| formula | space group | functional | conduction-band effective mass [m₀] |
|---|---|---|---|
| ZnCaAs | C2/m, No. 12 | DFT-r2SCAN | 0.65 |